DFT results

Pt₃W (#59) by DFT-r2SCAN -> V_zz(W) 4.12 ×10²¹ V/m², asymmetry parameter η of the W EFG tensor 0.68
Ge₃Y₄ (#220) by DFT-r2SCAN -> V_zz(Y) -1.07 ×10²¹ V/m², asymmetry parameter η of the Y EFG tensor 0.00, V_zz(Ge) 6.53 ×10²¹ V/m², asymmetry parameter η of the Ge EFG tensor 0.00, magnitude of C_Q(Ge) 31.0 MHz, max. NQR freq. (Ge) 5.16 MHz
Ba5Ga2Bi (I4/mcm) by DFT-r2SCAN -> V_zz(Ga) -3.28 ×10²¹ V/m², asymmetry parameter η of the Ga EFG tensor 0.89, magnitude of C_Q(Ga) 13.6 MHz, max. NQR freq. (Ga) 7.62 MHz, V_zz(Bi) 13.1 ×10²¹ V/m², asymmetry parameter η of the Bi EFG tensor 0.00
MgNSc₃ (#12) by DFT-r2SCAN -> V_zz(Mg) 0.57 ×10²¹ V/m², asymmetry parameter η of the Mg EFG tensor 0.15, magnitude of C_Q(Mg) 2.77 MHz, max. NQR freq. (Mg) 0.826 MHz, V_zz(N) -0.69 ×10²¹ V/m², asymmetry parameter η of the N EFG tensor 0.13
LaCoSi3 (I4mm) by DFT-r2SCAN -> V_zz(La) 3.31 ×10²¹ V/m², asymmetry parameter η of the La EFG tensor 0.00, magnitude of C_Q(La) 16.5 MHz, max. NQR freq. (La) 3.54 MHz, V_zz(Co) -2.22 ×10²¹ V/m², asymmetry parameter η of the Co EFG tensor 0.00
Al₂AuRhTi₂ (#187) by DFT-r2SCAN -> V_zz(Ti) -3.62 ×10²¹ V/m², asymmetry parameter η of the Ti EFG tensor 0.02, magnitude of C_Q(Ti) 21.6 MHz, max. NQR freq. (Ti) 4.64 MHz, V_zz(Rh) 7.51 ×10²¹ V/m², asymmetry parameter η of the Rh EFG tensor 0.04
O₁₂Si₄Tl₂U (#15) by DFT-r2SCAN -> V_zz(Tl) -5.21 ×10²¹ V/m², asymmetry parameter η of the Tl EFG tensor 0.76, V_zz(U) 77.2 ×10²¹ V/m², asymmetry parameter η of the U EFG tensor 0.14
K₃Sc₂Te₆U (#12) by r2SCAN+rVV10 -> V_zz(Sc) -0.23 ×10²¹ V/m², asymmetry parameter η of the Sc EFG tensor 0.32, magnitude of C_Q(Sc) 1.21 MHz, max. NQR freq. (Sc) 0.257 MHz
YVSn (P4/nmm) by DFT-r2SCAN -> V_zz(Y) -1.55 ×10²¹ V/m², asymmetry parameter η of the Y EFG tensor 0.00, V_zz(V) -1.70 ×10²¹ V/m², asymmetry parameter η of the V EFG tensor 0.00, magnitude of C_Q(V) 2.13 MHz, max. NQR freq. (V) 0.457 MHz
CN₂O₂Pr₂ (#164) by DFT-r2SCAN -> V_zz(C) -4.13 ×10²¹ V/m², asymmetry parameter η of the C EFG tensor 0.00, V_zz(O) -0.45 ×10²¹ V/m², asymmetry parameter η of the O EFG tensor 0.00, magnitude of C_Q(O) 0.281 MHz, max. NQR freq. (O) 0.084 MHz
AuBa₄ (#221) by DFT-r2SCAN -> V_zz(Au) 0.00 ×10²¹ V/m²
Au₂BaGeIn (#129) by DFT-r2SCAN -> V_zz(Ba) 3.62 ×10²¹ V/m², asymmetry parameter η of the Ba EFG tensor 0.00, magnitude of C_Q(Ba) 20.6 MHz, max. NQR freq. (Ba) 10.3 MHz, V_zz(In) -2.59 ×10²¹ V/m², asymmetry parameter η of the In EFG tensor 0.00
CuGa₃Y₂ (#25) by DFT-r2SCAN -> V_zz(Cu) 6.67 ×10²¹ V/m², asymmetry parameter η of the Cu EFG tensor 0.19, magnitude of C_Q(Cu) 35.5 MHz, max. NQR freq. (Cu) 17.8 MHz
Cl₈Ge₂KSc (#2) by r2SCAN+rVV10 -> V_zz(K) -1.97 ×10²¹ V/m², asymmetry parameter η of the K EFG tensor 0.32, magnitude of C_Q(K) 2.87 MHz, max. NQR freq. (K) 1.46 MHz, V_zz(Sc) -4.05 ×10²¹ V/m², asymmetry parameter η of the Sc EFG tensor 0.14
Au₃Ge₄La₂Sn (#115) by DFT-r2SCAN -> V_zz(La) -1.54 ×10²¹ V/m², asymmetry parameter η of the La EFG tensor 0.53, magnitude of C_Q(La) 7.69 MHz, max. NQR freq. (La) 1.60 MHz, V_zz(Sn) -19.1 ×10²¹ V/m², asymmetry parameter η of the Sn EFG tensor 0.00
AgBiIn₃ (#11) by r2SCAN+rVV10 -> V_zz(Ag) 3.39 ×10²¹ V/m², asymmetry parameter η of the Ag EFG tensor 0.99, V_zz(Bi) 24.1 ×10²¹ V/m², asymmetry parameter η of the Bi EFG tensor 0.90, magnitude of C_Q(Bi) 246 MHz, max. NQR freq. (Bi) 38.2 MHz
Cs₂LiS₄V (#70) by r2SCAN+rVV10 -> V_zz(S) 1.37 ×10²¹ V/m², asymmetry parameter η of the S EFG tensor 0.05, magnitude of C_Q(S) 2.31 MHz, max. NQR freq. (S) 1.15 MHz
SrAgAl3 (I4mm) by DFT-r2SCAN -> V_zz(Sr) 3.12 ×10²¹ V/m², asymmetry parameter η of the Sr EFG tensor 0.00, magnitude of C_Q(Sr) 23.0 MHz, max. NQR freq. (Sr) 3.84 MHz, V_zz(Ag) -4.20 ×10²¹ V/m², asymmetry parameter η of the Ag EFG tensor 0.00
Sc4C2AsS (P-6m2) by DFT-r2SCAN -> V_zz(C) 0.20 ×10²¹ V/m², asymmetry parameter η of the C EFG tensor 0.00, V_zz(As) -22.1 ×10²¹ V/m², asymmetry parameter η of the As EFG tensor 0.00, magnitude of C_Q(As) 166 MHz, max. NQR freq. (As) 83.2 MHz
Ca₃Pd₂Sr (#12) by r2SCAN+rVV10 -> V_zz(Sr) -2.79 ×10²¹ V/m², asymmetry parameter η of the Sr EFG tensor 0.13, magnitude of C_Q(Sr) 20.6 MHz, max. NQR freq. (Sr) 3.43 MHz
B₆Ba₃O₁₆Si₂ (#2) by DFT-r2SCAN -> V_zz(Si) -1.30 ×10²¹ V/m², asymmetry parameter η of the Si EFG tensor 0.75
CuPdY₂ (#123) by DFT-r2SCAN -> V_zz(Y) 0.20 ×10²¹ V/m², asymmetry parameter η of the Y EFG tensor 0.00, V_zz(Pd) -1.67 ×10²¹ V/m², asymmetry parameter η of the Pd EFG tensor 0.00, magnitude of C_Q(Pd) 26.7 MHz, max. NQR freq. (Pd) 8.02 MHz
PdScY (#62) by DFT-r2SCAN -> V_zz(Pd) 10.8 ×10²¹ V/m², asymmetry parameter η of the Pd EFG tensor 0.19, magnitude of C_Q(Pd) 173 MHz, max. NQR freq. (Pd) 51.5 MHz
FPrSe (#129) by DFT-r2SCAN -> V_zz(Se) -4.52 ×10²¹ V/m², asymmetry parameter η of the Se EFG tensor 0.00, V_zz(F) 0.40 ×10²¹ V/m², asymmetry parameter η of the F EFG tensor 0.00